## Mn6Pt5Cu (Pmmm)
DFT-PBE results
unit-cell volume (12 atoms): 177.5 Å³

## AuCuFe2As2 (gold copper iron arsenide) (#115)
DFT-PBE results
cell volume V (6 atoms): 91.16 Å³

## Ba2CuAl7 intermetallic (#115)
HSE03 results
unit cell volume (Z = 1): 229.9 Å³
volume per atom: 22.99 Å³

## Sn3HfF10 (Pmmm)
SevenNet-0 (machine-learned potential) results
cell volume V: 194.3 Å³
number of atoms in the cell: 14

## NiBSb2 (#2)
r²SCAN+rVV10 results
unit cell volume (Z = 20): 1486 Å³

## CoLi2SiO4 (#33)
r²SCAN+U results
cell volume (32 atoms): 328.3 Å³
volume per atom: 10.26 Å³

## Ta4ZnB (P4/mcc)
DFT-PBEsol results
unit cell volume (12 atoms): 177.6 Å³

## ZrGeTe4 (#36)
optB86b-vdW results
cell volume V: 708.0 Å³
number of formula units Z: 4

## Pt2Mo-type Ni2V (#71)
DFT-PBEsol results
unit cell volume (6 atoms): 65.93 Å³

## Mg2In2Se5 (magnesium indium selenide) (#164)
HSE06+D3 results
unit cell volume (9 atoms): 220.4 Å³

## Ag3Sb (Pm-3m)
DFT-r2SCAN results
unit-cell volume (4 atoms): 77.16 Å³

## GdCBr (#12)
r²SCAN+rVV10 results
cell volume: 265.6 Å³
number of atoms in the cell: 12

## Ba2CoPtO6 (barium cobalt platinum oxide) (#164)
r²SCAN+U results
volume of the conventional unit cell: 141.9 Å³
number of formula units Z: 1

## CsYS2 (cesium yttrium sulfide) (#166)
DFT-r2SCAN results
volume of the unit cell (hexagonal axes, Z = 3): 349.9 Å³

## LaPt2Al intermetallic (#166)
DFT-r2SCAN results
cell volume V (hexagonal axes): 251.0 Å³
number of formula units Z: 3

## TiFe3Al2 intermetallic (#123)
DFT-r2SCAN results
remark: doubtful
unit cell volume: 73.34 Å³
number of formula units Z: 1
volume per atom: 12.22 Å³

## PbTe3 (lead telluride) (#123)
DFT-PBEsol results
volume of the unit cell: 129.5 Å³
number of atoms in the cell: 4

## Al2In3AsN2P2 (#8)
vdW-DF-cx results
cell volume V: 392.8 Å³
number of atoms in the cell: 20

## W2IrCu (Pmm2)
r²SCAN+D3(BJ)-ATM results
cell volume (4 atoms): 57.13 Å³

## Pd3Ga intermetallic (#139)
DFT-r2SCAN results
unit cell volume: 117.3 Å³
number of atoms in the cell: 8

## ordered Sn0.25Si0.75O2 (#5)
DFT-r2SCAN results
volume of the conventional unit cell (24 atoms): 363.7 Å³

## Cu5Te3 (copper telluride) (#166)
rev-vdW-DF2 results
cell volume V (hexagonal axes): 452.2 Å³
number of atoms in the cell: 24
volume per atom: 18.84 Å³

## RbBa2O6At (R-3)
DFT-r2SCAN results
volume of the conventional unit cell (hexagonal axes): 553.7 Å³
number of formula units Z: 3

## SrLa7 intermetallic (#71)
DFT-r2SCAN results
volume of the unit cell: 631.9 Å³
number of atoms in the cell: 16
volume per atom: 39.49 Å³